According to r2SCAN, scandium orthoniobate (Pnc2) (remark: signs depend on the cell's orientation) has a r42^ion of 5.69 pm/V, a r33^ion of 5.47 pm/V, a r23^ion of 4.17 pm/V, a r51^ion of 2.13 pm/V and a r13^ion of 1.86 pm/V.